{"compound": "cubic Y2O3", "space_group": "Ia-3", "system": "interstitial gold", "method": "HSE06", "remark": "further charges may be stable", "charge-state transition level (-/+) referenced to the VBM [eV]": 3.73, "charge-state transition level (-/+) under the CBM [eV]": 1.92}
{"compound": "SbO2F", "space_group": "Cc", "system": "interstitial O", "method": "r2SCAN with HSE06 band edges", "charge-state transition level (0/2+) referenced to the VBM [eV]": 1.82, "charge-state transition level (0/2+) under the CBM [eV]": 1.42}
{"compound": "orthorhombic HgZnSe2", "space_group": "Pna21", "system": "mercury vacancy", "method": "HSE06", "remark": "further charges may be stable", "charge-state transition level (0/2+) referenced to the VBM [eV]": 0.33, "charge-state transition level (0/2+) under the CBM [eV]": 0.74, "charge-state transition level (2-/0) referenced to the VBM [eV]": 0.49, "charge-state transition level (2-/0) under the CBM [eV]": 0.58}
{"compound": "rhombohedral Sr4Se3S", "space_group": "R-3m", "system": "sulfur vacancy", "method": "HSE06", "remark": "further charges may be stable", "charge-state transition level (+/2+) referenced to the VBM [eV]": 1.38, "charge-state transition level (+/2+) under the CBM [eV]": 1.71, "charge-state transition level (0/+) referenced to the VBM [eV]": 2.50, "donor ionization energy (0/+) [eV]": 0.59}
{"compound": "TeO2", "space_group": "C2/c", "system": "F on O's site", "method": "r2SCAN+rVV10 with HSE06 band edges", "remark": "further charges may be stable", "charge-state transition level (-/+) referenced to the VBM [eV]": 2.49, "charge-state transition level (-/+) under the CBM [eV]": 1.28}
{"compound": "monazite-type BiPO4", "system": "sulfur substituting for oxygen, 4e (0.18, 0.51, 0.24)", "method": "DD-RSH-CAM", "remark": "further charges may be stable", "charge-state transition level (2+/4+) referenced to the VBM [eV]": 2.42, "charge-state transition level (2+/4+) under the CBM [eV]": 4.07, "charge-state transition level (0/2+) referenced to the VBM [eV]": 2.52, "charge-state transition level (0/2+) under the CBM [eV]": 3.97, "charge-state transition level (4-/0) referenced to the VBM [eV]": 5.69, "charge-state transition level (4-/0) under the CBM [eV]": 0.79}
{"compound": "trigonal Mg2ZnO3", "space_group": "P-3m1", "system": "chlorine substituting for oxygen, Wyckoff 2d, x = 1/3, y = 2/3, z = 0.83", "method": "HSE06", "charge-state transition level (0/+) referenced to the VBM [eV]": 4.94, "donor ionization energy (0/+) [eV]": 0.03}
{"compound": "tetragonal Ba3GeO5", "space_group": "I4/mcm", "system": "oxygen vacancy, multiplicity 4, Wyckoff letter c, fractional position 0, 0, 0", "method": "HSE06", "remark": "further charges may be stable; The perfect crystal gains by a distortion that a defect or a carrier set off in another calculation, so it is probably unstable at 0 K, and these numbers are for the undistorted form", "charge-state transition level (+/2+) referenced to the VBM [eV]": 2.79, "charge-state transition level (+/2+) under the CBM [eV]": 1.76, "charge-state transition level (0/+) referenced to the VBM [eV]": 3.93, "donor ionization energy (0/+) [eV]": 0.62}
{"compound": "monoclinic Rb2Ag4S3", "space_group": "C2/m", "system": "barium substituting for rubidium, atomic position 4i: 0.31, 0, 0.16", "method": "r2SCAN with HSE06 band edges", "charge-state transition level (0/+) referenced to the VBM [eV]": 0.92, "donor ionization energy (0/+) [eV]": 0.02}
{"compound": "wurtzite InSb", "space_group": "P63mc", "system": "tin substituting for antimony", "method": "HSE06", "acceptor ionization energy (-/0) [eV]": 0.03, "charge-state transition level (-/0) under the CBM [eV]": 0.34}
{"compound": "monoclinic HfO2", "space_group": "P21/c", "system": "defect pair of lutetium substituting for hafnium and tantalum substituting for hafnium", "method": "HSE06", "charge-state transition level (0/+) referenced to the VBM [eV]": 0.29, "donor ionization energy (0/+) [eV]": 5.40, "acceptor ionization energy (-/0) [eV]": 4.78, "charge-state transition level (-/0) under the CBM [eV]": 0.91, "charge-state transition level (2-/-) referenced to the VBM [eV]": 5.39, "charge-state transition level (2-/-) under the CBM [eV]": 0.30}
{"compound": "α-Bi2Ti4O11", "system": "nitrogen substituting for oxygen, Wyck. 8f, x/a = 0.18, y/b = 0.26, z/c = 0.72", "method": "r2SCAN with HSE06 band edges", "charge-state transition level (2+/3+) referenced to the VBM [eV]": 1.37, "charge-state transition level (2+/3+) under the CBM [eV]": 2.23}
{"compound": "hexagonal SrCuSb", "space_group": "P63/mmc", "system": "strontium vacancy", "method": "HSE06", "acceptor ionization energy (-/0) [eV]": 0.00, "charge-state transition level (-/0) under the CBM [eV]": 0.40, "charge-state transition level (2-/-) referenced to the VBM [eV]": 0.03, "charge-state transition level (2-/-) under the CBM [eV]": 0.37}
{"compound": "tetragonal GeSiS4", "space_group": "I-4", "system": "germanium vacancy", "method": "HSE06", "charge-state transition level (0/2+) referenced to the VBM [eV]": 0.99, "charge-state transition level (0/2+) under the CBM [eV]": 2.59, "charge-state transition level (2-/0) referenced to the VBM [eV]": 2.63, "charge-state transition level (2-/0) under the CBM [eV]": 0.95}
{"compound": "hexagonal W3Te2Se4", "space_group": "P-6m2", "system": "antisite selenium on the tungsten sublattice, site at 0 0 0, multiplicity 1, Wyckoff letter a", "method": "r2SCAN+rVV10 with HSE06 band edges", "charge-state transition level (2-/-) referenced to the VBM [eV]": 0.87, "charge-state transition level (2-/-) under the CBM [eV]": 0.22}
{"compound": "tetragonal AlTaO4", "space_group": "I41md", "system": "titanium substituting for tantalum", "method": "r2SCAN with HSE06 band edges", "remark": "further charges may be stable", "acceptor ionization energy (-/0) [eV]": 0.90, "charge-state transition level (-/0) under the CBM [eV]": 3.38, "charge-state transition level (2-/-) referenced to the VBM [eV]": 4.25, "charge-state transition level (2-/-) under the CBM [eV]": 0.02}
{"compound": "tetragonal Ca2GeSiN4", "space_group": "I-4", "system": "nitrogen vacancy", "method": "HSE06", "acceptor ionization energy (-/0) [eV]": 3.28, "charge-state transition level (-/0) under the CBM [eV]": 1.72}
{"compound": "monoclinic Ca2Ge3O8", "space_group": "C2/m", "system": "lithium substituting for calcium", "method": "DD-RSH-CAM", "charge-state transition level (0/+) referenced to the VBM [eV]": 2.02, "donor ionization energy (0/+) [eV]": 4.85, "acceptor ionization energy (-/0) [eV]": 2.26, "charge-state transition level (-/0) under the CBM [eV]": 4.60}
{"compound": "Cs4Mg3H10", "space_group": "Cmce", "system": "Li on Mg's site, site 4a at 0 0 0", "method": "HSE06", "charge-state transition level (-/+) referenced to the VBM [eV]": 2.15, "charge-state transition level (-/+) under the CBM [eV]": 2.12}
{"compound": "MgInAlTe4", "space_group": "I-4", "system": "Li on Mg's site", "method": "DD-RSH-CAM", "remark": "further charges may be stable", "acceptor ionization energy (-/0) [eV]": 0.36, "charge-state transition level (-/0) under the CBM [eV]": 2.16}
{"compound": "orthorhombic MgCuP", "space_group": "Pnma", "system": "copper vacancy", "method": "HSE06", "acceptor ionization energy (-/0) [eV]": 0.01, "charge-state transition level (-/0) under the CBM [eV]": 0.48}
{"compound": "tetragonal BeCN2", "space_group": "I-4m2", "system": "iron substituting for beryllium", "method": "r2SCAN with HSE06 band edges", "remark": "further charges may be stable", "charge-state transition level (3-/2-) referenced to the VBM [eV]": 4.83, "charge-state transition level (3-/2-) under the CBM [eV]": 0.18}
{"compound": "2H-MoS2", "system": "interstitial lithium", "method": "DD-RSH-CAM", "charge-state transition level (0/+) referenced to the VBM [eV]": 1.38, "donor ionization energy (0/+) [eV]": 0.09}
{"compound": "tetragonal AgMg2InSe4", "space_group": "I-42m", "system": "antisite silver on the magnesium sublattice", "method": "HSE06", "acceptor ionization energy (-/0) [eV]": 0.67, "charge-state transition level (-/0) under the CBM [eV]": 1.54}
{"compound": "La4SiO8", "space_group": "Pnma", "system": "O vacancy, site 8d at 0.0 0.51 0.26", "method": "HSE06", "charge-state transition level (+/2+) referenced to the VBM [eV]": 3.92, "charge-state transition level (+/2+) under the CBM [eV]": 1.78, "charge-state transition level (0/+) referenced to the VBM [eV]": 4.71, "donor ionization energy (0/+) [eV]": 0.99, "acceptor ionization energy (-/0) [eV]": 5.05, "charge-state transition level (-/0) under the CBM [eV]": 0.65}
{"compound": "Rb3Pr3P4S16", "space_group": "P-1", "system": "Mg on Pr's site, site 2i at 0.25 0.47 1.0", "method": "r2SCAN+rVV10 with HSE06 band edges", "remark": "further charges may be stable; 4f levels left out", "acceptor ionization energy (-/0) [eV]": 0.75, "charge-state transition level (-/0) under the CBM [eV]": 2.52}
{"compound": "monoclinic Al4TiO8", "space_group": "C2/m", "system": "vanadium substituting for titanium", "method": "HSE06", "charge-state transition level (0/+) referenced to the VBM [eV]": 1.40, "donor ionization energy (0/+) [eV]": 2.77, "acceptor ionization energy (-/0) [eV]": 2.93, "charge-state transition level (-/0) under the CBM [eV]": 1.24}
{"compound": "cubic spinel ZnGa2O4", "system": "oxygen vacancy", "method": "DD-RSH-CAM", "remark": "further charges may be stable", "charge-state transition level (+/2+) referenced to the VBM [eV]": 4.20, "charge-state transition level (+/2+) under the CBM [eV]": 1.64, "charge-state transition level (0/+) referenced to the VBM [eV]": 4.20, "donor ionization energy (0/+) [eV]": 1.64}
{"compound": "HfZrO4", "space_group": "Pc", "system": "defect pair of gallium substituting for hafnium and gallium substituting for hafnium, ordered mixed crystal", "method": "PBE0", "remark": "some electrons of Ga_Hf–Ga_Hf(-4) may be the host's own", "charge-state transition level (4-/2-) referenced to the VBM [eV]": 5.66}
{"compound": "beta-ZnP2", "space_group": "P21/c", "system": "Zn vacancy, site 4e at 0.08 0.25 0.39", "method": "HSE06", "remark": "further charges may be stable", "charge-state transition level (2-/-) referenced to the VBM [eV]": 1.01, "charge-state transition level (2-/-) under the CBM [eV]": 0.42}
{"compound": "monoclinic IrV3O9", "space_group": "C2/c", "system": "molybdenum substituting for vanadium, 4e (0, 0.47, 0.25)", "method": "DD-RSH-CAM", "remark": "further charges may be stable", "charge-state transition level (0/+) referenced to the VBM [eV]": 0.88, "donor ionization energy (0/+) [eV]": 1.60}
{"compound": "tetragonal MgIn2SnAs4", "space_group": "I-42m", "system": "antisite tin on the indium sublattice", "method": "r2SCAN+rVV10 with HSE06 band edges", "charge-state transition level (0/+) referenced to the VBM [eV]": 0.91, "donor ionization energy (0/+) [eV]": 0.01}